We ran r2SCAN with HSE06's shift on a-Al-Si-Hf-O (cation ratio Al:Si:Hf = 67:25:8) (remark: a learned potential made the glass) and found that its computed Tauc gap is 6.06 eV and its refractive index at 633 nm is 1.662.
When LiSrP in P-6m2 (+2.4% biaxial strain in the (11-20) plane, other dimensions held) is calculated with DFT-PBEsol, the energy relative to the unstrained cell is 8.378 meV/atom and the mean in-plane stress, positive in tension is 2.419 GPa.
When orthorhombic MgO₃Si in Pna2₁ is calculated with DFT-r2SCAN, the mean Bader charge (Mg) is 1.77 e, the mean Bader charge (Si) is 3.32 e and the mean Bader charge (O) is -1.70 e.
We ran DFT-PBEsol on orthorhombic IrMoRhW in Pmmm and found that its lowest optical phonon at the zone centre (negative if imaginary) is 120.5 cm⁻¹, its electron-phonon coupling constant λ is 0.335 and its electrons' mean free path at 300 K is 12.90 nm.
We ran DFT-r2SCAN on tetragonal Pt₃RhSc₄ in P4/mmm and found that its mean interband ε2 from 800 to 2500 nm is 12.
When the (11-1) surface of BiTaO4 in C2/c is calculated with DFT-r2SCAN, the surface energy is 0.70 J/m2.
We ran PBEsol+DMFT on hexagonal As₃MgNi₆P in P6̄m2 and found that its computed band gap is 0.00 eV.
When monoclinic AtBiCdO₂ in P2₁/m is calculated with r2SCAN+SOC, the valence spin splitting is 0.00 meV, the valence spin splitting coefficient α is 0.00 eV Å, the conduction spin splitting is 0.00 meV and the conduction spin splitting coefficient α is 0.00 eV Å.
We ran HSEsol+SOC on monoclinic Ba₂O₈Si₃ in P2₁ ((001) plane strained biaxially by +1.5%) and found that its computed smallest direct gap is 6.117 eV.
We ran DFT-r2SCAN on a pair made of a C substitutional on As and a H interstitial (C_As–Hᵢ) in zinc-blende AlAs and found that its binding energy (positive if they attract) (C_As(-1) + H_i(+1) → C_As–H_i(0)) is 1.19 eV and its binding energy (positive if they attract) (C_As(-1) + H_i(-1) → C_As–H_i(-2)) is 0.01 eV.
When tetragonal LaNaO₄Sn in P4/nmm is calculated with DFT-r2SCAN, the hole mass (harmonic mean over directions) is 4.213 m_e.
We ran r2SCAN+rVV10 with HSE06 band edges on a S substitutional on O (S_O) in monoclinic C₂H₅NaO₆P₂Zn in P2₁/c (reduced coordinates (0.43, 0.08, 0.14), position 4e) and found that its transition level above valence band (+1/0) is 0.85 eV and its transition level below conduction band (+1/0) is 5.73 eV.
When hexagonal Al₃Ca₂Ni in P6₃/mmc is calculated with DFT-r2SCAN, the width of hyperbolic range is 0.00 eV and the mean interband ε2 from 800 to 2500 nm is 33.
When tetragonal Ir₆RhV in P4/mmm is calculated with DFT-r2SCAN, the resistivity times mean free path along worst axis is 6.64 ×10⁻¹⁶ Ω m².
We ran DFT-r2SCAN on monoclinic LaO₉V₃ in P2₁/m and found that its density is 4.19 g/cm³, its energy above competing phases is 15 meV/atom and its cohesive energy is 6.18 eV/atom.
We ran r2SCAN+rVV10 on rhombohedral Cs₃GaS₈U₃ in R3̄m and found that its volume is 31.0 Å³/atom.
We ran r2SCAN+SOC on monoclinic Ag₂CdSSnTe₃ in Cm (remark: The undoped crystal's own electrons and holes change the coefficient by 10 μV/K or more up to 10¹⁸ per cm³ at 300 K, up to 10¹⁹ at 600 K and up to 10²⁰ at 900 K, and the second set's often at heavier doping and lower temperature too. Those values, of which some even have their sign reversed, hang on the gap, and on giving electrons and holes the same relaxation time. r2SCAN usually makes a gap too narrow. HSE06 gives these bands a gap of 0.57 eV) and found that its undoped Seebeck coefficient with scattering by density of states (300 K) is -324 μV/K, its undoped Seebeck coefficient with scattering by density of states (600 K) is -167 μV/K and its undoped Seebeck coefficient with scattering by density of states (900 K) is -111 μV/K.
We ran r2SCAN+rVV10 on triclinic MgH₂P₂O₆·4H₂O in P1̄ and found that its nearest neighbours (H–O) is 0.97 Å, its nearest neighbours (P–O) is 1.50 Å and its nearest neighbours (Mg–O) is 2.04 Å.
We ran DFT-HSE06 on rhombohedral Au₆In₂Si in R3̄m and found that its computed band gap is 0.00 eV.
When the 119Sn Mössbauer spectrum of Sc5Au4Sn in P4/mmm is calculated with DFT-r2SCAN, the isomer shift against CaSnO3 or SnO2 (Sn) is 2.01 mm/s, the quadrupole splitting (Sn) is 1.18 mm/s, the field gradient Vzz (Sn) is -14.2 ×10²¹ V/m² and the field gradient's asymmetry (Sn) is 0.00.
When tetragonal CoGeMn₂ in P4/mmm is calculated with rVV10, the bulk modulus is 180 GPa.
When rhombohedral B₄C₂LaTh in R3̄m is calculated with DFT-r2SCAN, the energy of formation is -0.57 eV/atom.
When a neutral Na vacancy in CsNaMg2Sb2 in P4mm (24-atom cell, from the pure elements) is calculated with optB88-vdW (remark: doubtful: it includes the strain energy of another functional's geometry), the defect formation energy is 1.29 eV.
When a cubic CdS(110)/tetragonal BaTiO₃(100) stack is calculated with r2SCAN+rVV10, the work of separation is 0.80 J/m², the shortest distance across is 2.38 Å and the interface dipole is 0.81 eV.
We ran DFT-r2SCAN on Ag5TeO5 in C2/m and found that its nearest neighbours (Te–O) is 1.92 Å and its nearest neighbours (Ag–O) is 2.18 Å.
We ran r2SCAN+rVV10 on monoclinic In₃S₂Se₂ in C2/m and found that its permittivity at 633 nm (ε1) is 5.2 and its permittivity at 633 nm (ε2) is 1.4.
When triclinic AsNa₂PS₄ in P1 is calculated with DFT-HSE06, the computed band gap is 2.37 eV.
When tetragonal CaMg₄Sn₂ in P4₂/mnm is calculated with DFT-r2SCAN, the quadrupole coupling size (Mg) is 3.54 MHz, the highest NQR line (Mg) is 1.00 MHz, the field gradient Vzz (Sn) is 7.23 ×10²¹ V/m² and the field gradient's asymmetry (Sn) is 0.53.
We ran DFT-HSE06 on MnPt2Cu6 in C2/m (remark: not the ground state) and found that its computed band gap is 0.00 eV.
When trigonal As₂Li₃Tm in P3̄m1 is calculated with DFT-r2SCAN, the volume is 17.0 Å³/atom.
We ran DFT-r2SCAN on rhombohedral Au₃Sn₂Yb₂ in R3̄m and found that its permittivity at 633 nm (ε1) is -0.26 and its permittivity at 633 nm (ε2) is 25.
When orthorhombic BeSeTeZn in Pmm2 ((010) plane strained biaxially by -3%) is calculated with GW (G₀W₀@HSE06), the computed band gap is 2.34 eV.